DFT results

With GGA-PBEsol, we obtain for Pd2AuSn4 (R-3m) a unit-cell volume (hexagonal axes, Z = 3) of 452.7 Å³ and a volume per atom of 21.56 Å³.
Calculations on Pt3Ti(SO4)4 (#1) with r²SCAN yield a volume of the unit cell of 309.6 Å³ and a number of atoms in the cell of 24.
With GGA-PBE, we obtain for C (#227) a unit cell volume of 45.43 Å³ and a number of atoms in the cell of 8.
With vdW-DF3-opt2, we obtain for CsAsO3 (R-3) a unit cell volume (hexagonal axes, Z = 6) of 561.9 Å³.
With DFT-LDA, we obtain for SrO (Pm-3m) a conventional cell volume of 28.41 Å³ and a number of atoms in the cell of 2.
With PET-MAD-S 1.6 (machine-learned potential), we obtain for Cd3Hg5Te8 (#160) a volume of the conventional unit cell (hexagonal axes) of 1700 Å³ and a number of formula units Z of 3.
Calculations on CaI2 (P-3m1) with r²SCAN yield a unit cell volume of 127.9 Å³ and a number of atoms in the cell of 3.
With r2SCAN+rVV10, we obtain for InSi2Sb (#143) a volume of the unit cell (76 atoms) of 2041 Å³ and a volume per atom of 26.85 Å³.
Calculations on hcp Cd with DFT-LDA yield a cell volume (2 atoms) of 39.61 Å³.
Calculations on Rb2CdF2Cl2 (I4/mmm) with GGA-PBEsol yield a volume of the unit cell of 327.9 Å³ and a number of formula units Z of 2.
With DFT-LDA, we obtain for V2In (#139) a volume of the conventional unit cell (6 atoms) of 90.74 Å³.
With r²SCAN, we obtain for CaPb3 (#221) a volume of the unit cell (Z = 1) of 118.6 Å³ and a volume per atom of 29.66 Å³.
With DFT-LDA, we obtain for CdSnSeO6 (#149) a volume of the unit cell of 105.2 Å³ and a number of formula units Z of 1.
With SevenNet-l3i5 (machine-learned potential), we obtain for omega-phase Ti a cell volume (3 atoms) of 51.04 Å³.
Calculations on Cu2HgSnTe4 (I-42m) with r²SCAN yield a unit-cell volume of 484.3 Å³ and a number of atoms in the cell of 16.
With r2SCAN+rVV10, we obtain for PbSn2SSe2 (#156) a unit cell volume (Z = 1) of 159.6 Å³ and a volume per atom of 26.61 Å³.
Calculations on ZnAs2 (#14) with rVV10 yield a unit cell volume (24 atoms) of 589.9 Å³.
Calculations on PbSnS2 (P21/m) with r2SCAN+rVV10 yield a volume of the unit cell of 202.7 Å³ and a number of formula units Z of 2.
With r²SCAN, we obtain for AlB2-type NbB2 a cell volume V (Z = 1) of 27.69 Å³.
Calculations on FeAl2O4 spinel with r²SCAN yield a cell volume (Z = 8) of 537.6 Å³.
With PET-MAD-S 1.6+D3(BJ) (machine-learned potential), we obtain for antifluorite Mg2Si a unit cell volume of 249.1 Å³, a number of atoms in the cell of 12 and a volume per atom of 20.76 Å³.
With r²SCAN, we obtain for Ba2Au5Sb2P (P-4m2) a volume of the conventional unit cell of 256.7 Å³ and a number of atoms in the cell of 10.
Calculations on Ga5BiAl2O12 (#146) with SevenNet-l3i5 (machine-learned potential) yield a unit cell volume (hexagonal axes, Z = 3) of 626.8 Å³.
With r²SCAN, we obtain for YPt5As (#123) a cell volume V (7 atoms) of 119.1 Å³.